Cs2SiTeS2 [C2/m] | r²SCAN+rVV10 | electron occupation of the 5p subshell per cesium atom 6.0 | cesium 5p band centre (filled states only, valence band top at zero) -8.08 eV | electron occupation of the 3p subshell per silicon atom 2.3 | electron occupation of the 5s subshell per tellurium atom 1.8 | tellurium 5s band centre (filled states only, valence band top at zero) -9.78 eV | electron occupation of the 5p subshell per tellurium atom 4.9
C13H15AlN2 [P-1] | r²SCAN+rVV10 | energy above hull (E_hull) 198 meV atom⁻¹ | cohesive energy 4.88 eV/atom | calculated density 1.34 g/cm^3
Zr3NbC4 [Pm-3m], (100) surface | DFT (r2SCAN) | surface energy σ 1.60 J m⁻²
Be4P2S (101) surface [I-4m2] | r²SCAN+rVV10 | surface energy σ 0.86 J m⁻²